* cubic CsCaBr3: CHGNet 0.3.0 (machine-learned potential) volume of the conventional unit cell 192.8 Å³, number of atoms in the cell 5